Calculated properties

We ran r2SCAN meta-GGA on SrAlP [Pnma] and found that its number of electrons in occupied 3p states per Al atom is 2.2, its number of electrons in occupied 3p states per P atom is 4.4 and its phosphorus 3p band centre (filled states only, Fermi level at zero) is -3.15 eV.
We ran r2SCAN meta-GGA on monoclinic lanthanum iridium oxide La6Ir2O [P2_1/c] and found that its number of electrons in occupied 2p states per O atom is 4.7 and its oxygen 2p band centre (filled states only, Fermi level at zero) is -5.03 eV.
We ran r2SCAN meta-GGA on trigonal cesium sodium iridium hydride Cs2NaIrH6 [P-3m1] and found that its number of electrons in occupied 5p states per Cs atom is 6.0, its barycentre of the filled part of the Cs 5p band referenced to the valence band edge Ev is -8.09 eV, its number of electrons in occupied 5d states per Ir atom is 8.2, its barycentre of the filled part of the Ir 5d band referenced to the valence band edge Ev is -1.03 eV, its number of electrons in occupied 1s states per H atom is 1.3 and its barycentre of the filled part of the H 1s band referenced to the valence band edge Ev is -2.25 eV.
When monoclinic Ca2LaSbO6 [Pc] is calculated with r2SCAN meta-GGA, the number of electrons in occupied 5p states per Sb atom is 1.0, the barycentre of the filled part of the Sb 5p band referenced to the valence band edge Ev is -3.84 eV, the number of electrons in occupied 2p states per O atom is 5.1 and the barycentre of the filled part of the O 2p band referenced to the valence band edge Ev is -1.55 eV.
We ran r2SCAN meta-GGA on orthorhombic yttrium nickel germanide YNi4Ge [Cmmm] and found that its number of electrons in occupied 4d states per Y atom is 2.2, its yttrium 4d band centre (filled states only, Fermi level at zero) is -2.85 eV, its number of electrons in occupied 3d states per Ni atom is 8.9, its nickel 3d band centre (filled states only, Fermi level at zero) is -1.96 eV, its number of electrons in occupied 4s states per Ge atom is 1.4 and its germanium 4s band centre (filled states only, Fermi level at zero) is -9.94 eV.
We ran r2SCAN meta-GGA on PdAg4 [C2/m] and found that its number of electrons in occupied 4d states per Pd atom is 9.6, its palladium 4d band centre (filled states only, Fermi level at zero) is -2.12 eV, its number of electrons in occupied 4d states per Ag atom is 9.9 and its silver 4d band centre (filled states only, Fermi level at zero) is -4.63 eV.
When tetragonal BaLaS2F [P4/nmm] is calculated with r2SCAN+rVV10, the number of electrons in occupied 5p states per Ba atom is 5.9, the barycentre of the filled part of the Ba 5p band referenced to the valence band edge Ev is -10.65 eV, the number of electrons in occupied 5d states per La atom is 1.7, the barycentre of the filled part of the La 5d band referenced to the valence band edge Ev is -2.54 eV, the number of electrons in occupied 4f states per La atom is 0.2 and the barycentre of the filled part of the La 4f band referenced to the valence band edge Ev is -1.13 eV.
When triclinic Au5Zn5Ga2 intermetallic [P-1] is calculated with r2SCAN meta-GGA, the number of electrons in occupied 4p states per Ga atom is 2.8 and the gallium 4p band centre (filled states only, Fermi level at zero) is -3.74 eV.